ZrTeFI in R3m, keeping the ZrTeHI lattice by rVV10 => C33 66.21 GPa, C44 10.51 GPa, Poisson's ratio from the Hill-averaged bulk and shear moduli 0.344
C15 yttrium dialuminide by r2SCAN0 => C33 202 GPa, C44 73.8 GPa, C66 73.8 GPa
cubic potassium manganese fluoride by BLYP => C33 94.0 GPa, C44 22.9 GPa, C66 22.9 GPa [experiment: C44 25.6 GPa (perovskite, single crystal, 298 K, Brillouin light scattering)]
Nb3MoC4 in I4/mmm, on the lattice of Zr3MoC4 by DFT (PBEsol) => C33 440.5 GPa, C44 141.1 GPa, Poisson's ratio from the Hill-averaged bulk and shear moduli 0.203, aggregate compressional wave velocity V_P 7.492 km s⁻¹, polycrystalline transverse sound velocity 4.572 km s⁻¹, Debye temperature (elastic) 657.5 K
gillespite (BaFeSi4O10) by revPBE => C33 87.0 GPa, C44 14.4 GPa, C66 37.2 GPa
cerium hexaboride in Pm-3m by AM05 => C33 503 GPa, C44 72.7 GPa, C66 72.7 GPa [experiment: C44 79 GPa (CsCl-type)]
TaWMo4 in P-3m1 by DFT (PBEsol) => C33 419.0 GPa, C44 140.8 GPa, orientationally averaged unscreened plasma frequency 7.582 eV, in-plane Drude plasma frequency 7.428 eV, c-axis Drude plasma frequency 7.882 eV, orientationally averaged ρλ figure of merit 7.678 10⁻¹⁶ Ω m²
chrysoberyl (beryllium aluminate) by optB88-vdW => C33 499 GPa, C44 139 GPa, C66 137 GPa
gadolinium hexaboride in Pm-3m by hybrid DFT (HSE06) => C33 490 GPa, C44 54.3 GPa, C66 54.3 GPa [experiment: C44 42 GPa (single crystal, 200 K, ultrasonic)]
Ir5Cd in P4/mmm by hybrid DFT (HSE06) => C33 426.6 GPa, C44 118.2 GPa, Poisson's ratio from the Hill-averaged bulk and shear moduli 0.286, aggregate compressional wave velocity V_P 4.897 km s⁻¹, polycrystalline transverse sound velocity 2.681 km s⁻¹, Debye temperature (elastic) 362.4 K
CaSnO3 in Pnma by vdW-DF-cx => C33 243 GPa, C44 71.9 GPa, C66 91.6 GPa
orthorhombic YTiO3 by LAK => C33 288 GPa, C44 69.6 GPa, C66 94.5 GPa
Ta8Ru3Cu in P4/mmm by DFT (r2SCAN) => C33 324.1 GPa, C44 105.7 GPa, Poisson's ratio from the Hill-averaged bulk and shear moduli 0.370
MgAg2SiSe4 in I-4 by DFT (PBEsol) => C33 67.59 GPa, C44 18.81 GPa, Poisson's ratio from the Hill-averaged bulk and shear moduli 0.378, aggregate compressional wave velocity V_P 3.921 km s⁻¹, polycrystalline transverse sound velocity 1.737 km s⁻¹, Debye temperature (elastic) 200.9 K
HfZr2Pd in P4/mmm by hybrid DFT (HSE06) => C33 130.4 GPa, C44 70.59 GPa, Poisson's ratio from the Hill-averaged bulk and shear moduli 0.329, aggregate compressional wave velocity V_P 4.397 km s⁻¹, polycrystalline transverse sound velocity 2.219 km s⁻¹, Debye temperature (elastic) 270.5 K
monoclinic indium niobate by r2SCAN+D4 => C33 297 GPa, C44 70.1 GPa, C66 62.4 GPa